a search for surface states (r2SCAN) run on Ba2(SO4)2·H2O (P21/m) finished: calculated band gap of the surface at the semilocal level = 5.60 eV